Simulation summary

r2SCAN+DMFT at 600 K with a fixed double counting, paramagnetic gives orthorhombic CrNiSi in Pnma, #62 (double counting: fixed, bands: r2scan, kelvin: 600) a paramagnet's gap by DMFT of 0.0 eV, a paramagnet's largest lasting local moment along one axis by DMFT of 2.10 μB and a largest instantaneous local moment along one axis by DMFT of 2.81 μB.